DFT results

Formula & Symmetry & Theory & Result \\
\hline
CaRhZn & Pnma & DFT (r2SCAN) & electric field gradient V$_{zz}$ at Ca -0.92 ×10²¹ V/m²; η$_Q$(Ca) 0.92; unsigned quadrupole coupling constant (QCC) of Ca 0.904 MHz; highest Ca NQR frequency 0.176 MHz; electric field gradient V$_{zz}$ at Rh 3.51 ×10²¹ V/m²; η$_Q$(Rh) 0.69 \\
PtCrSnO$_6$ & P4$_2$nm, No. 102 & DFT (r2SCAN) & electric field gradient V$_{zz}$ at Cr -7.48 ×10²¹ V/m²; η$_Q$(Cr) 0.36; unsigned quadrupole coupling constant (QCC) of Cr 27.1 MHz; highest Cr NQR frequency 13.9 MHz; electric field gradient V$_{zz}$ at Sn 6.72 ×10²¹ V/m²; η$_Q$(Sn) 0.46 \\
Co(AsF$_3$)$_2$(AsF$_6$)$_2$ & P2$_1$/c, No. 14 & r2SCAN+U+rVV10 & electric field gradient V$_{zz}$ at Co 9.03 ×10²¹ V/m²; η$_Q$(Co) 0.11; unsigned quadrupole coupling constant (QCC) of Co 91.7 MHz; highest Co NQR frequency 19.6 MHz \\
Ba$_5$Au$_2$O$_2$ & C2/m, No. 12 & r2SCAN+rVV10 & electric field gradient V$_{zz}$ at O -0.76 ×10²¹ V/m²; η$_Q$(O) 0.12; unsigned quadrupole coupling constant (QCC) of O 0.469 MHz; highest O NQR frequency 0.140 MHz \\
BP & R-3m & DFT (r2SCAN) & electric field gradient V$_{zz}$ at B -0.83 ×10²¹ V/m²; η$_Q$(B) 0.00; unsigned quadrupole coupling constant (QCC) of B 0.813 MHz; highest B NQR frequency 0.406 MHz; electric field gradient V$_{zz}$ at P 6.14 ×10²¹ V/m²; η$_Q$(P) 0.00 \\
TmAgGe & P-62m, No. 189 & DFT (r2SCAN) & electric field gradient V$_{zz}$ at Ag -1.62 ×10²¹ V/m²; η$_Q$(Ag) 0.12 \\
SrPb5Te6 & C2/m & r2SCAN+rVV10 & electric field gradient V$_{zz}$ at Sr -0.178 ×10²¹ V/m²; η$_Q$(Sr) 0.37; unsigned quadrupole coupling constant (QCC) of Sr 1.31 MHz; highest Sr NQR frequency 0.217 MHz \\
MnTe$_2$ & R-3m, No. 166 & r2SCAN+rVV10 & electric field gradient V$_{zz}$ at Mn -0.27 ×10²¹ V/m²; η$_Q$(Mn) 0.01; unsigned quadrupole coupling constant (QCC) of Mn 2.18 MHz; highest Mn NQR frequency 0.655 MHz; electric field gradient V$_{zz}$ at Te -2.83 ×10²¹ V/m²; η$_Q$(Te) 0.00 \\
BaLaPt$_2$As$_2$ & P-3m1, No. 164 & DFT (r2SCAN) & electric field gradient V$_{zz}$ at Ba -7.97 ×10²¹ V/m²; η$_Q$(Ba) 0.00; unsigned quadrupole coupling constant (QCC) of Ba 45.5 MHz; highest Ba NQR frequency 22.7 MHz; electric field gradient V$_{zz}$ at La -1.94 ×10²¹ V/m²; η$_Q$(La) 0.00 \\
KAgCl2 & Cmcm & r2SCAN+rVV10 & electric field gradient V$_{zz}$ at K -1.17 ×10²¹ V/m²; η$_Q$(K) 0.79; unsigned quadrupole coupling constant (QCC) of K 1.70 MHz; highest K NQR frequency 0.937 MHz; electric field gradient V$_{zz}$ at Ag 5.20 ×10²¹ V/m²; η$_Q$(Ag) 0.17 \\
CaNiAs & I41md & DFT (r2SCAN) & electric field gradient V$_{zz}$ at Ca 0.16 ×10²¹ V/m²; η$_Q$(Ca) 0.75; unsigned quadrupole coupling constant (QCC) of Ca 0.157 MHz; highest Ca NQR frequency 0.032 MHz; electric field gradient V$_{zz}$ at Ni 2.42 ×10²¹ V/m²; η$_Q$(Ni) 0.19 \\
Ca3Cu2In9 & Immm & DFT (r2SCAN) & electric field gradient V$_{zz}$ at Cu -0.80 ×10²¹ V/m²; η$_Q$(Cu) 0.11; unsigned quadrupole coupling constant (QCC) of Cu 4.28 MHz; highest Cu NQR frequency 2.14 MHz \\
CsFe$_3$(SeO$_3$)$_2$F$_6$ & P-3m1, No. 164 & r2SCAN+U & electric field gradient V$_{zz}$ at Cs 2.73 ×10²¹ V/m²; η$_Q$(Cs) 0.00; unsigned quadrupole coupling constant (QCC) of Cs 0.226 MHz; highest Cs NQR frequency 0.048 MHz; electric field gradient V$_{zz}$ at Se -34.4 ×10²¹ V/m²; η$_Q$(Se) 0.00 \\
Ca$_2$MgAg$_4$Al$_3$ & P-4m2, No. 115 & DFT (r2SCAN) & electric field gradient V$_{zz}$ at Ca 0.84 ×10²¹ V/m²; η$_Q$(Ca) 0.16; unsigned quadrupole coupling constant (QCC) of Ca 0.833 MHz; highest Ca NQR frequency 0.178 MHz; electric field gradient V$_{zz}$ at Mg 0.47 ×10²¹ V/m²; η$_Q$(Mg) 0.00 \\
Fr$_2$AgAlCl$_6$ & Fm-3m, No. 225 & r2SCAN+rVV10 & electric field gradient V$_{zz}$ at Fr 0.00 ×10²¹ V/m²; electric field gradient V$_{zz}$ at Ag 0.00 ×10²¹ V/m²; electric field gradient V$_{zz}$ at Al 0.00 ×10²¹ V/m²; electric field gradient V$_{zz}$ at Cl 14.0 ×10²¹ V/m²; η$_Q$(Cl) 0.00; unsigned quadrupole coupling constant (QCC) of Cl 27.7 MHz \\
ordered Ba$_3$RhI$_{0.5}$Br$_{1.5}$ & C2/m, No. 12 & r2SCAN+rVV10 & electric field gradient V$_{zz}$ at Rh 7.43 ×10²¹ V/m²; η$_Q$(Rh) 0.50; electric field gradient V$_{zz}$ at I 4.96 ×10²¹ V/m²; η$_Q$(I) 0.26; unsigned quadrupole coupling constant (QCC) of I 82.6 MHz; highest I NQR frequency 24.4 MHz \\
Ba$_2$(CN$_2$)ICl & Cm, No. 8 & r2SCAN+rVV10 & electric field gradient V$_{zz}$ at C -4.07 ×10²¹ V/m²; η$_Q$(C) 0.03; electric field gradient V$_{zz}$ at I 3.31 ×10²¹ V/m²; η$_Q$(I) 0.66; unsigned quadrupole coupling constant (QCC) of I 55.1 MHz; highest I NQR frequency 15.4 MHz \\
Cs$_3$TeO$_4$Cl & P-43m, No. 215 & r2SCAN+rVV10 & electric field gradient V$_{zz}$ at Cs -8.96 ×10²¹ V/m²; η$_Q$(Cs) 0.00; unsigned quadrupole coupling constant (QCC) of Cs 0.743 MHz; highest Cs NQR frequency 0.159 MHz; electric field gradient V$_{zz}$ at Te 0.00 ×10²¹ V/m²; electric field gradient V$_{zz}$ at Cl 0.00 ×10²¹ V/m² \\
Ni$_3$PtGa$_4$ & R3, No. 146 & DFT (r2SCAN) & electric field gradient V$_{zz}$ at Ni 0.67 ×10²¹ V/m²; η$_Q$(Ni) 0.91; unsigned quadrupole coupling constant (QCC) of Ni 2.63 MHz; highest Ni NQR frequency 1.48 MHz \\
NaEuCr$_2$O$_8$ & I-4m2, No. 119 & DFT (r2SCAN) & electric field gradient V$_{zz}$ at Na 0.48 ×10²¹ V/m²; η$_Q$(Na) 0.07; unsigned quadrupole coupling constant (QCC) of Na 1.21 MHz; highest Na NQR frequency 0.608 MHz \\
RbTiSnCl$_6$ & C2, No. 5 & r2SCAN+U+rVV10 & electric field gradient V$_{zz}$ at Rb -2.31 ×10²¹ V/m²; η$_Q$(Rb) 0.99; unsigned quadrupole coupling constant (QCC) of Rb 7.47 MHz; highest Rb NQR frequency 4.29 MHz; electric field gradient V$_{zz}$ at Ti 6.22 ×10²¹ V/m²; η$_Q$(Ti) 0.02 \\
NaAuBr$_4$·2H$_2$O & Pnma, No. 62 & r2SCAN+rVV10 & electric field gradient V$_{zz}$ at Na 1.18 ×10²¹ V/m²; η$_Q$(Na) 0.10; unsigned quadrupole coupling constant (QCC) of Na 2.96 MHz; highest Na NQR frequency 1.48 MHz; electric field gradient V$_{zz}$ at O -14.8 ×10²¹ V/m²; η$_Q$(O) 0.79 \\
SrCuAlSi$_2$ & I-4m2, No. 119 & DFT (r2SCAN) & electric field gradient V$_{zz}$ at Si 2.69 ×10²¹ V/m²; η$_Q$(Si) 0.27 \\
Sc$_4$RuBi & C2/c, No. 15 & DFT (r2SCAN) & electric field gradient V$_{zz}$ at Ru -12.0 ×10²¹ V/m²; η$_Q$(Ru) 0.16; unsigned quadrupole coupling constant (QCC) of Ru 134 MHz; highest Ru NQR frequency 39.9 MHz; electric field gradient V$_{zz}$ at Bi 29.3 ×10²¹ V/m²; η$_Q$(Bi) 0.25 \\
ordered Rb$_{1.5}$Li$_{0.5}$TlI$_3$ & C2/m, No. 12 & r2SCAN+rVV10 & electric field gradient V$_{zz}$ at Li 0.014 ×10²¹ V/m²; η$_Q$(Li) 0.49; unsigned quadrupole coupling constant (QCC) of Li 0.013 MHz; highest Li NQR frequency 0.007 MHz; electric field gradient V$_{zz}$ at Tl 3.09 ×10²¹ V/m²; η$_Q$(Tl) 0.13 \\
TiGeSb & P4/nmm, No. 129 & DFT (r2SCAN) & electric field gradient V$_{zz}$ at Ti -1.51 ×10²¹ V/m²; η$_Q$(Ti) 0.00; unsigned quadrupole coupling constant (QCC) of Ti 9.02 MHz; highest Ti NQR frequency 1.93 MHz; electric field gradient V$_{zz}$ at Ge -13.4 ×10²¹ V/m²; η$_Q$(Ge) 0.00 \\
EuPdP & P6$_3$/mmc, No. 194 & DFT (r2SCAN) & electric field gradient V$_{zz}$ at Eu -2.68 ×10²¹ V/m²; η$_Q$(Eu) 0.00; unsigned quadrupole coupling constant (QCC) of Eu 58.4 MHz; highest Eu NQR frequency 17.5 MHz; electric field gradient V$_{zz}$ at P -4.38 ×10²¹ V/m²; η$_Q$(P) 0.00 \\
Fr$_2$K$_2$OI$_2$ & I4/mmm, No. 139 & r2SCAN+rVV10 & electric field gradient V$_{zz}$ at O -1.75 ×10²¹ V/m²; η$_Q$(O) 0.00; unsigned quadrupole coupling constant (QCC) of O 1.08 MHz; highest O NQR frequency 0.325 MHz; electric field gradient V$_{zz}$ at I -1.33 ×10²¹ V/m²; η$_Q$(I) 0.00 \\
TaV$_3$Te$_8$ & R-3m, No. 166 & r2SCAN+rVV10 & electric field gradient V$_{zz}$ at Ta -19.5 ×10²¹ V/m²; η$_Q$(Ta) 0.00; unsigned quadrupole coupling constant (QCC) of Ta 1493 MHz; highest Ta NQR frequency 320 MHz; electric field gradient V$_{zz}$ at V -3.47 ×10²¹ V/m²; η$_Q$(V) 0.64 \\
ThGeI$_6$ & P-31m, No. 162 & r2SCAN+rVV10 & electric field gradient V$_{zz}$ at Th -7.71 ×10²¹ V/m²; η$_Q$(Th) 0.00; unsigned quadrupole coupling constant (QCC) of Th 580 MHz; highest Th NQR frequency 174 MHz; electric field gradient V$_{zz}$ at Ge -2.17 ×10²¹ V/m²; η$_Q$(Ge) 0.00 \\
BiAlTaO$_6$ & P312, No. 149 & DFT (r2SCAN) & electric field gradient V$_{zz}$ at O 7.51 ×10²¹ V/m²; η$_Q$(O) 0.47; unsigned quadrupole coupling constant (QCC) of O 4.65 MHz; highest O NQR frequency 1.34 MHz \\
Zr$_6$SnTe & Pm-3, No. 200 & DFT (r2SCAN) & electric field gradient V$_{zz}$ at Zr 7.97 ×10²¹ V/m²; η$_Q$(Zr) 0.80; unsigned quadrupole coupling constant (QCC) of Zr 33.9 MHz; highest Zr NQR frequency 9.27 MHz; electric field gradient V$_{zz}$ at Sn 0.00 ×10²¹ V/m²; electric field gradient V$_{zz}$ at Te 0.00 ×10²¹ V/m² \\